Calculated properties

* RbZnP in P6_3/mmc: rMS-RPBEl volume of the unit cell 165.2 Å³, number of atoms in the cell 6
* alpha-Ga2O3 in R-3c: GFN1-xTB (tight binding) volume of the unit cell (hexagonal axes, Z = 6) 312.6 Å³, volume per atom 10.42 Å³
* PtSSe in P2_1/m: DFT-LDA volume of the conventional unit cell (6 atoms) 109.0 Å³
* platinum monogermanide in P6_3/mmc: r2SCAN meta-GGA cell volume 68.58 Å³, number of formula units Z 2
* NaSrP in F-43m: r2SCAN meta-GGA unit cell volume (12 atoms) 348.2 Å³, volume per atom 29.02 Å³
* CsPbCl2Br in P4/mbm: r2SCAN meta-GGA cell volume V (Z = 2) 369.1 Å³
* ScZr4N6 in C2/m: r2SCAN meta-GGA unit-cell volume (Z = 2) 281.8 Å³
* aluminum tantalate in Pnc2: PET-OMat-S (machine-learned potential) conventional cell volume (Z = 2) 124.7 Å³
* indium(III) selenide in Cc: r2SCAN+rVV10 volume of the unit cell (Z = 4) 581.8 Å³
* strontium nitride hydride in Fd-3m: HSE06 hybrid DFT unit cell volume (Z = 16) 1261 Å³
* CoBe8Ga in R-3m: r2SCAN meta-GGA volume of the conventional unit cell (hexagonal axes) 530.4 Å³, number of atoms in the cell 60
* GeV2Se5 in Pm: r2SCAN+rVV10 unit cell volume (64 atoms) 1434 Å³